First-principles data

Ag₃In₂P₃O₁₂ (C2/c, No. 15), calculated at 300 K by r²SCAN -> cubic anharmonic force as a percentage of the harmonic force at classical thermal displacements 14, 100 × τ_4ph⁻¹/τ_total⁻¹ for heat-carrying modes 22, percent of lattice heat conduction due to interband phonon tunneling 57
Mn₂ZnMgO₆ (R3, No. 146), calculated at 300 K by r2SCAN+U -> cubic anharmonic force as a percentage of the harmonic force at classical thermal displacements 14, 100 × τ_4ph⁻¹/τ_total⁻¹ for heat-carrying modes 7, percent of lattice heat conduction due to interband phonon tunneling 2